When DyAlO3 (Pnma) is calculated with r²SCAN, the Fröhlich polaron binding energy E_p (hole) is 305 meV and the Fröhlich polaron binding energy E_p (electron) is 277 meV.